DFT results

According to DFT (r2SCAN), Co₂Ir₃ [P6₃/mmc] has a unit cell volume of 130.9 Å³ and a number of formula units Z of 2. At the PET-OMAD-S (machine-learned potential) level, IrRh [P4/mmm] shows a unit cell volume (2 atoms) of 27.53 Å³ and a volume per atom of 13.77 Å³. According to DFT (r2SCAN), AlB2-type ZrB₂ has a unit cell volume (3 atoms) of 30.79 Å³ and a volume per atom of 10.26 Å³. According to PBE+D3, LiAl(PO₄)(OH) [P1̄] has a unit cell volume of 161.8 Å³ and a number of atoms in the cell of 18. According to DFT-PBE, MnSbSe₂I [C2/m] has a unit cell volume (20 atoms) of 559.7 Å³. At the DFT-PBE level, Ba2LaFeO6 [Fm-3m] shows a unit cell volume (40 atoms) of 605.7 Å³. According to PET-MAD-S 1.6 (machine-learned potential), CsSnSb [P3m1] has a unit cell volume of 125.2 Å³ and a number of atoms in the cell of 3. According to HSE12s, Sr₂RuAuZn₆ [C2/m] (remark: doubtful) has a unit cell volume of 458.2 Å³ and a number of atoms in the cell of 20. At the DFT-PBE level, InAlO₃ [R32] shows a unit cell volume (hexagonal axes) of 326.3 Å³ and a number of atoms in the cell of 30. At the DFT (r2SCAN) level, PdAu₄Be₅ [P4/mmm] shows a unit cell volume (Z = 1) of 124.7 Å³ and a volume per atom of 12.47 Å³. According to DFT-PBE, La₂ScAlO₆ [P4/mmm] has a unit cell volume (10 atoms) of 122.8 Å³ and a volume per atom of 12.28 Å³. According to r²SCAN+rVV10, Ba₂BiGeO₆ [Fm3̄m] has a unit cell volume (40 atoms) of 559.6 Å³ and a volume per atom of 13.99 Å³. At the DFT (LDA) level, Mg4Se3Te [Cm] shows a unit cell volume of 441.6 Å³ and a number of formula units Z of 2. According to hybrid DFT (HSE06), Ca3In2Ge3O12 [Ia-3d] has a unit cell volume of 2008 Å³, a number of formula units Z of 8 and a volume per atom of 12.55 Å³. At the WC level, BaScTe₂F [P4/mmm] shows a unit cell volume of 138.0 Å³, a number of atoms in the cell of 5 and a volume per atom of 27.59 Å³. According to DFT-PBEsol, hexagonal TaSi₂ has a unit cell volume (Z = 3) of 129.3 Å³. According to DFT-PBE, La₂TiFeO₆ [Amm2] has a unit cell volume (20 atoms) of 407.0 Å³ and a volume per atom of 20.35 Å³. According to hybrid DFT (HSE06), BaZnO₂ [P3₁21] has a unit cell volume (Z = 3) of 202.0 Å³. At the DFT (r2SCAN) level, TiWC2 [R-3m] shows a unit cell volume (hexagonal axes, 12 atoms) of 122.3 Å³. According to r²SCAN+rVV10, Th5PSe4 [I4/mmm] has a unit cell volume (20 atoms) of 515.4 Å³. According to DFT (r2SCAN), Ac₃Al₂RhO₉ [P3̄m1] has a unit cell volume (15 atoms) of 178.8 Å³ and a volume per atom of 11.92 Å³. At the DFT (LDA) level, Na₂PbBr₄ [Cmmm] shows a unit cell volume (14 atoms) of 398.0 Å³. At the DFT (r2SCAN) level, trirutile CoSb₂O₆ shows a unit cell volume (Z = 2) of 202.7 Å³. At the DFT-PBE level, Ge3P4 [P63/m] shows a unit cell volume of 339.1 Å³, a number of atoms in the cell of 14 and a volume per atom of 24.22 Å³.